Calculated properties

CoRh$_{2}$Se$_{4}$ (C2/m), under +5.4% shear between [001] and [010] by SevenNet-0 (machine-learned potential) => energy relative to the unstrained cell 4.342 meV/atom, shear stress 1.429 GPa
InCuSb (F-43m) by WC => formation energy 0.0 eV per atom
GaGe$_{2}$Si$_{4}$As (C2/m) by DFT-r2SCAN => magnetic moment 0.0 μB per atom
A-type promethium oxide, hole transport by r²SCAN + spin-orbit coupling => Seebeck coefficient at 900 K (doping 1e+18 per cm³) 877 μV/K, Seebeck coefficient at 900 K (doping 1e+19 per cm³) 678 μV/K, Seebeck coefficient at 900 K (doping 1e+20 per cm³) 481 μV/K, Seebeck coefficient at 900 K (doping 1e+21 per cm³) 290 μV/K